Calculated properties

Formula	Functional	Remark	Threshold shift [V]	Added thickness [Å]	Energy per cation from its crystalline oxide [eV]
amorphous SiO2/largely crystalline HfO2 with a mixed oxide layer of 75% Ba and 25% La	r2SCAN	a learned potential made the glass	-1.266	3.085	-1.211